Calculated properties

Crystal & Space group & Method & Result \\
\hline
Ir2 Ru1 W1 & Cmcm & DFT (r2SCAN) & plasma frequency 4.80 eV; rms Fermi velocity 5.72 ×10⁵ m/s; resistivity times mean free path 13.2 ×10⁻¹⁶ Ω m²; lowest plasma frequency 4.64 eV; highest plasma frequency 5.10 eV; resistivity times mean free path along best axis 11.1 ×10⁻¹⁶ Ω m² \\
Bi2 Ca1 Nb1 O8 & Cmmm & DFT (r2SCAN) & plasma frequency 2.53 eV; rms Fermi velocity 4.76 ×10⁵ m/s; resistivity times mean free path 37.3 ×10⁻¹⁶ Ω m²; lowest plasma frequency 1.17 eV; highest plasma frequency 3.16 eV; resistivity times mean free path along best axis 23.5 ×10⁻¹⁶ Ω m² \\
Al4 Co1 Ge2 Sc2 & I4/mmm & DFT (r2SCAN) & plasma frequency 3.01 eV; rms Fermi velocity 5.08 ×10⁵ m/s; resistivity times mean free path 28.3 ×10⁻¹⁶ Ω m²; lowest plasma frequency 1.87 eV; highest plasma frequency 3.45 eV; resistivity times mean free path along best axis 21.5 ×10⁻¹⁶ Ω m² \\
Cu3 Ga5 Sr2 & Ibam & DFT (r2SCAN) & plasma frequency 4.53 eV; rms Fermi velocity 6.16 ×10⁵ m/s; resistivity times mean free path 15.6 ×10⁻¹⁶ Ω m²; lowest plasma frequency 4.22 eV; highest plasma frequency 4.71 eV; resistivity times mean free path along best axis 13.9 ×10⁻¹⁶ Ω m² \\
Ag4SbSe5 & I4/m & DFT (r2SCAN) & plasma frequency 3.71 eV; rms Fermi velocity 4.88 ×10⁵ m/s; resistivity times mean free path 18.6 ×10⁻¹⁶ Ω m²; lowest plasma frequency 3.07 eV; highest plasma frequency 4.72 eV; resistivity times mean free path along best axis 12.5 ×10⁻¹⁶ Ω m² \\
Al3 Au1 Hf3 Ni1 Pd1 & P-6 & DFT (r2SCAN) & plasma frequency 2.94 eV; rms Fermi velocity 4.45 ×10⁵ m/s; resistivity times mean free path 26.3 ×10⁻¹⁶ Ω m²; lowest plasma frequency 0.96 eV; highest plasma frequency 4.91 eV; resistivity times mean free path along best axis 9.54 ×10⁻¹⁶ Ω m² \\
Ge1 La1 Zn11 & C2/m & DFT (r2SCAN) & plasma frequency 5.27 eV; rms Fermi velocity 7.86 ×10⁵ m/s; resistivity times mean free path 15.3 ×10⁻¹⁶ Ω m²; lowest plasma frequency 4.68 eV; highest plasma frequency 6.21 eV; resistivity times mean free path along best axis 11.6 ×10⁻¹⁶ Ω m² \\
C1 Fe2 Hf2 Si2 & C2/m & DFT (r2SCAN) & plasma frequency 2.61 eV; rms Fermi velocity 3.24 ×10⁵ m/s; resistivity times mean free path 25.2 ×10⁻¹⁶ Ω m²; lowest plasma frequency 2.23 eV; highest plasma frequency 3.22 eV; resistivity times mean free path along best axis 18.3 ×10⁻¹⁶ Ω m² \\
Ba2Ge3 & Imm2 & DFT (r2SCAN) & plasma frequency 2.91 eV; rms Fermi velocity 4.86 ×10⁵ m/s; resistivity times mean free path 29.1 ×10⁻¹⁶ Ω m²; lowest plasma frequency 1.40 eV; highest plasma frequency 4.44 eV; resistivity times mean free path along best axis 13.2 ×10⁻¹⁶ Ω m² \\
Al2 Cu1 Ni1 Rh2 Ti2 & P-4m2 & DFT (r2SCAN) & plasma frequency 2.48 eV; rms Fermi velocity 2.86 ×10⁵ m/s; resistivity times mean free path 23.9 ×10⁻¹⁶ Ω m²; lowest plasma frequency 2.36 eV; highest plasma frequency 2.54 eV; resistivity times mean free path along best axis 23.5 ×10⁻¹⁶ Ω m² \\
La2Au12Al7 & P-6 & DFT (r2SCAN) & plasma frequency 3.45 eV; rms Fermi velocity 4.59 ×10⁵ m/s; resistivity times mean free path 20.4 ×10⁻¹⁶ Ω m²; lowest plasma frequency 2.85 eV; highest plasma frequency 4.41 eV; resistivity times mean free path along best axis 13.3 ×10⁻¹⁶ Ω m² \\
Ge1 Pt2 Si1 & P21/m & DFT (r2SCAN) & plasma frequency 4.56 eV; rms Fermi velocity 7.38 ×10⁵ m/s; resistivity times mean free path 18.4 ×10⁻¹⁶ Ω m²; lowest plasma frequency 4.05 eV; highest plasma frequency 4.82 eV; resistivity times mean free path along best axis 16.1 ×10⁻¹⁶ Ω m² \\
Ti1 V5 & C2/m & DFT (r2SCAN) & plasma frequency 3.32 eV; rms Fermi velocity 2.71 ×10⁵ m/s; resistivity times mean free path 13.2 ×10⁻¹⁶ Ω m²; lowest plasma frequency 3.10 eV; highest plasma frequency 3.67 eV; resistivity times mean free path along best axis 11.3 ×10⁻¹⁶ Ω m² \\
Ge3 Pd4 Pt1 Sr2 & P-4m2 & DFT (r2SCAN) & plasma frequency 4.68 eV; rms Fermi velocity 5.40 ×10⁵ m/s; resistivity times mean free path 12.5 ×10⁻¹⁶ Ω m²; lowest plasma frequency 3.27 eV; highest plasma frequency 5.24 eV; resistivity times mean free path along best axis 10.3 ×10⁻¹⁶ Ω m² \\
Co1 Hf1 Ni1 Zn1 & F-43m & DFT (r2SCAN) & plasma frequency 3.83 eV; rms Fermi velocity 4.53 ×10⁵ m/s; resistivity times mean free path 15.9 ×10⁻¹⁶ Ω m² \\
Ge2 Mg6 Sr1 & P4/mmm & DFT (r2SCAN) & plasma frequency 4.79 eV; rms Fermi velocity 8.48 ×10⁵ m/s; resistivity times mean free path 19.1 ×10⁻¹⁶ Ω m²; lowest plasma frequency 4.58 eV; highest plasma frequency 5.17 eV; resistivity times mean free path along best axis 17.2 ×10⁻¹⁶ Ω m² \\
In1 Pt9 Ta2 & P4/mmm & DFT (r2SCAN) & plasma frequency 2.28 eV; rms Fermi velocity 2.37 ×10⁵ m/s; resistivity times mean free path 24.5 ×10⁻¹⁶ Ω m²; lowest plasma frequency 1.62 eV; highest plasma frequency 2.54 eV; resistivity times mean free path along best axis 19.6 ×10⁻¹⁶ Ω m² \\
Ca1 Cu2 Mg2 Si2 & R-3m & DFT (r2SCAN) & plasma frequency 4.02 eV; rms Fermi velocity 7.27 ×10⁵ m/s; resistivity times mean free path 22.5 ×10⁻¹⁶ Ω m²; lowest plasma frequency 3.09 eV; highest plasma frequency 4.41 eV; resistivity times mean free path along best axis 19.2 ×10⁻¹⁶ Ω m² \\
Ag1 Y1 Zr2 & P4mm & DFT (r2SCAN) & plasma frequency 3.18 eV; rms Fermi velocity 3.56 ×10⁵ m/s; resistivity times mean free path 18.7 ×10⁻¹⁶ Ω m²; lowest plasma frequency 2.67 eV; highest plasma frequency 3.41 eV; resistivity times mean free path along best axis 15.7 ×10⁻¹⁶ Ω m² \\
Ni5Cu2Al & I4/mmm & DFT (r2SCAN) & plasma frequency 4.47 eV; rms Fermi velocity 4.01 ×10⁵ m/s; resistivity times mean free path 11.6 ×10⁻¹⁶ Ω m²; lowest plasma frequency 4.44 eV; highest plasma frequency 4.53 eV; resistivity times mean free path along best axis 11.3 ×10⁻¹⁶ Ω m² \\
MnPd3Cu & C2/c & DFT (r2SCAN) & plasma frequency 3.98 eV; rms Fermi velocity 4.98 ×10⁵ m/s; resistivity times mean free path 16.8 ×10⁻¹⁶ Ω m²; lowest plasma frequency 3.04 eV; highest plasma frequency 4.57 eV; resistivity times mean free path along best axis 13.2 ×10⁻¹⁶ Ω m² \\
Cu2 Ga1 Se3 & Cc & DFT (r2SCAN) & plasma frequency 2.71 eV; rms Fermi velocity 3.55 ×10⁵ m/s; resistivity times mean free path 25.6 ×10⁻¹⁶ Ω m²; lowest plasma frequency 2.35 eV; highest plasma frequency 3.10 eV; resistivity times mean free path along best axis 19.3 ×10⁻¹⁶ Ω m² \\
Pt9 Sr2 Y1 & R-3m & DFT (r2SCAN) & plasma frequency 3.39 eV; rms Fermi velocity 3.80 ×10⁵ m/s; resistivity times mean free path 17.5 ×10⁻¹⁶ Ω m²; lowest plasma frequency 2.66 eV; highest plasma frequency 3.70 eV; resistivity times mean free path along best axis 14.6 ×10⁻¹⁶ Ω m² \\
B2 C5 Pr5 & P4/ncc & DFT (r2SCAN) & plasma frequency 2.03 eV; rms Fermi velocity 2.90 ×10⁵ m/s; resistivity times mean free path 36.6 ×10⁻¹⁶ Ω m²; lowest plasma frequency 1.66 eV; highest plasma frequency 2.19 eV; resistivity times mean free path along best axis 31.6 ×10⁻¹⁶ Ω m² \\